PET-OMat-S (machine-learned potential) gives Sn₂ZrSiGe₄ (Pm) a unit cell volume (Z = 1) of 224.7 Å³.